compound  space group  method  net magnetic moment [μB per formula unit]
La₅GdTh₈Pu  #156  r2SCAN meta-GGA  0.00